r2SCAN gives In₂S₂Te [No. 71] a volume of the conventional unit cell (Z = 2) of 274.0 Å³ and a volume per atom of 27.40 Å³.